AlZn₇ (Fm3̄m) by LDA -> unit cell volume 441.0 Å³, number of atoms in the cell 32
Zr₃₀BeIn₄CBi₁₈ (P31m) by LDA -> conventional cell volume (Z = 1) 1155 Å³, volume per atom 21.38 Å³
AlV₂As₃ (C2) by r²SCAN+rVV10 -> unit cell volume (156 atoms) 2881 Å³
Pb3TiO6 (Cmc21) by r²SCAN -> volume of the conventional unit cell 619.2 Å³, number of formula units Z 4
C₁₂H₁₂N₂S₂ (P1̄) by r²SCAN+D3(BJ) -> unit cell volume (Z = 1) 284.3 Å³
ZrTa3Nb4 (P4/mmm) by GGA-PBEsol -> unit-cell volume 144.3 Å³, number of formula units Z 1
VTa₁₁N₁₂ (R32) by LDA -> unit cell volume (hexagonal axes) 739.4 Å³, number of atoms in the cell 72, volume per atom 10.27 Å³
Pt₃Ru₆Nb₂Ta (C2/m) by r²SCAN+SOC -> cell volume V 353.9 Å³, number of formula units Z 2, volume per atom 14.75 Å³
Sr4Ta2O9 (P63/m) by MACE-MPA-0 (machine-learned potential) -> cell volume V (30 atoms) 485.9 Å³, volume per atom 16.20 Å³
LiMgPdSn-type GaCoFeCr by r²SCAN -> conventional cell volume (Z = 4) 192.5 Å³, volume per atom 12.03 Å³
MgZn₂Nb (P4/mmm) by SevenNet-l3i5 (machine-learned potential) -> unit-cell volume (Z = 1) 66.20 Å³
Ga₂ScYN₄ (R3m) by r²SCAN -> unit cell volume (hexagonal axes, 48 atoms) 538.8 Å³, volume per atom 11.22 Å³